DFT results

We ran DFT (r2SCAN) on a neutral Zn vacancy in Sc3RhZn2 (space group Cmmm) (Zn-rich) and found that its defect formation energy is 1.50 eV.
When the (100) surface of Ta6Nb5 (space group C2/m) (17.6 Å film) is calculated with hybrid DFT (HSE06) (remark: doubtful: it includes the strain energy of another functional's geometry), the surface energy σ is 2.66 J m-2.
We ran DFT (r2SCAN) on ordered Hf0.5Zr1.5Au (space group P4mm) and found that its bulk modulus B0 is 130 GPa.
When Cs3Sc3Te8Zr (space group R-3m) is calculated with r2SCAN+rVV10, the Cs 5p PDOS per atom integrated over occupied states is 6.0, the Cs 5p-band center vs. VBM (occupied states) is -9.31 eV, the Sc 3d PDOS per atom integrated over occupied states is 1.7, the Zr 4d PDOS per atom integrated over occupied states is 2.7, the Te 5s PDOS per atom integrated over occupied states is 1.8 and the Te 5s-band center vs. VBM (occupied states) is -10.74 eV.